Computed values

Within r²SCAN, the (110) facet of Zr3Al2O in P4132 (outermost layer 2 Zr, subsurface 2 Al) is found to have an outward displacement of the outermost Zr atoms relative to the slab centre of -0.12 Å.